DFT results

[DFT-LDA] VSnS2Se2 in P-3m1: net magnetic moment = 0.2 μB per atom
[DFT-LDA] Fe₂PtCo₃Ir₂ in Pmmm: net magnetic moment = 0.9 μB per atom
[r2SCAN+rVV10] Cu₂ZnSiTe₂Se₂ in P1: net magnetic moment = 0.0 μB per atom
[r2SCAN meta-GGA] Sc₂Co₃Ni₅ in R3m (remark: the magnetic order is undecided): net magnetic moment = 0.6 μB per atom
[rev-vdW-DF2] Nb2N in P-3m1: net magnetic moment = 0.0 μB per atom
[r2SCAN meta-GGA] ordered Sr₀.₂Ca₀.₈O in C2/m: net magnetic moment = 0.0 μB per atom
[rSCAN] Sr4CrMoO8 in Cmmm: net magnetic moment = 0.3 μB per atom
[OFR2] β-Ti3Au in Pm-3n: net magnetic moment = 0.0 μB per atom